First-principles data

Q: What does DFT-r2SCAN give for Cr₂N in P6₃/mmc, #194?
A: The density of electronic states g(E) within roughly 0.2 eV on either side of the Fermi level is 0.964 states/eV per atom.